According to r²SCAN, La1 Os1 Si3 [I4mm] has a maximum phonon energy of 53 meV.

At the r²SCAN level, Ca1 Li1 Sn1 [P-6m2] shows a maximum phonon energy of 45 meV.